First-principles data

PaPuGa6 in P-6m2 / r²SCAN / width of the hyperbolic region 0.00 eV / average imaginary part of the interband relative permittivity (800–2500 nm) 49
orthorhombic CdBi2 intermetallic in #58 / r²SCAN+rVV10 / Cd 4d orbital occupancy per atom 10 / mean energy of the filled cadmium 4d states measured from the Fermi level -9.12 eV / Bi 6s orbital occupancy per atom 1.9 / mean energy of the filled bismuth 6s states measured from the Fermi level -10.88 eV / Bi 6p orbital occupancy per atom 3.5 / mean energy of the filled bismuth 6p states measured from the Fermi level -2.49 eV
cubic MgIn2VF6 (magnesium indium vanadium fluoride) in #225 / r²SCAN+U / average net Bader charge per Mg atom 1.80 e / average net Bader charge per In atom 0.94 e / average net Bader charge per V atom 1.63 e / average net Bader charge per F atom -0.88 e
orthorhombic BaSi6 (barium silicide) in #63 / r²SCAN / Fermi-level density of states 0.34 per eV per atom
trigonal Ce2H2IBr3 in #156 / r²SCAN+rVV10 shifted to the HSE06 gap / static refractive index n(0) 1.91 / ε_∞ 3.66 / RI at 589 nm 1.94 / birefringence in the long-wavelength limit 0.048 / birefringence at a wavelength of 589 nm 0.053 / ν_d 44
monoclinic Ti2Ir2BiAs (titanium iridium bismuth arsenide) in #6, vacancy on the Ir sublattice (V_Ir), 1a site at (0.74, 0, 0.01) / HSE06 / ε(0/+) − E_v 0.66 eV / E_c − ε(0/+) 0.59 eV / ε(−/0) − E_v 0.94 eV / E_c − ε(−/0) 0.30 eV / ε(2−/−) − E_v 1.09 eV / E_c − ε(2−/−) 0.15 eV
SrPd2GeP in I4mm / r²SCAN / calculated band-gap energy 0.00 eV
cubic Sr6MnO8 (strontium manganese oxide) in #225 / r²SCAN+U and HSE06 / wavenumber of the most intense infrared band 321 cm⁻¹ / intensity of the strongest IR band 3103 km/mol / total intensity of the IR-active modes 9514 km/mol / maximum polar-mode LO frequency ω_LO 525 cm⁻¹
monoclinic Ga2Ca2GeO7 in #4 / HSE06 / ε_∞ 3.01 / RI 1.74 / Δn 0.009 / below-gap reflectance 0.072 / electronic polarizability 15.5 Å³ per formula unit
orthorhombic YCu2GaAl intermetallic in #44 / r²SCAN / V_zz(Al) -0.70 ×10²¹ V/m² / η_Q(Al) 0.80 / absolute value of the nuclear quadrupole coupling constant of aluminum 2.48 MHz / highest-frequency Al NQR line 0.677 MHz
monoclinic Nb2Co3Pt4 intermetallic in #12 / r²SCAN / modulus of rigidity (G) 97.5 GPa / E 257 GPa / Poisson's ratio σ 0.32 / crystallographic density D_x 14.6 g/cm^3 / bulk modulus B 231 GPa / universal anisotropy index A^U 1.6
CuMgRhF6 in P42nm / r²SCAN / mean vibrational wavenumber of the Cu sublattice 148 cm⁻¹ / mean vibrational wavenumber of the Mg sublattice 314 cm⁻¹ / mean vibrational wavenumber of the Rh sublattice 236 cm⁻¹ / mean vibrational wavenumber of the F sublattice 290 cm⁻¹
tetragonal CuYOTe(101) slab in #129, Y-terminated, with CuO beneath / r²SCAN / E − E_VBM of occupied surface states 0.38 eV / E_CBM − E_SS (lowest unoccupied surface state) 0.35 eV / mean in-plane tensile surface stress -0.1 N/m
hexagonal CoS (cobalt sulfide) in #176 / r²SCAN / ρλ product along the least favorable axis 282 ×10⁻¹⁶ Ω m²
EuZnSi in P63/mmc / r²SCAN / crystallographic density D_x 6.17 g/cm^3 / formation energy with respect to competing phases -53 meV per atom / cohesion energy 3.35 eV per atom / density of states at the Fermi energy 0.65 per eV per atom
rock-salt RbBr / r²SCAN+rVV10 / constant-volume specific heat capacity at 298 K 0.298 J g⁻¹ K⁻¹